DFT results

Within r2SCAN+rVV10, Rb2AcUS4 [P2/m] is found to have a magnetisation of 0.14 T.